First-principles data

Compound, Symmetry, Case, Method, CV(298 K) from r2SCAN harmonic phonons [J/(mol K)], measured
thulium scandium rhodium telluride TmScRh₂Te₂, "P2₁/m, monoclinic", -, "r2SCAN+rVV10, harmonic, at constant volume", 144.0, -
Ga3F8, C2/c, -, "r2SCAN, harmonic, at constant volume", 226, -
zirconium dioxide (ZrO2), "Pca2₁, orthorhombic", -, "r2SCAN, harmonic, at constant volume", 56.4, "ZrO2 (baddeleyite, P21/c): heat capacity 56.1 J/(mol K) (298 K)"
yttrium bismuth oxide YBiO₄, "P2/c, monoclinic", -, "r2SCAN, harmonic, at constant volume", 118.8, -
LaBi₂O₄Cl, "P4/mmm, tetragonal", -, "r2SCAN, harmonic, at constant volume", 173.6, -
Tl₂PdAs₄Se₆S₂, "P-1, triclinic", -, "r2SCAN+rVV10, harmonic, at constant volume", 354, -
HgZnTeSe, "R3m, rhombohedral", element: Hg, "r2SCAN+rVV10, harmonic, at constant volume", 96.4, -
LiPtBi, F-43m, -, "r2SCAN, harmonic, at constant volume", 70.5, -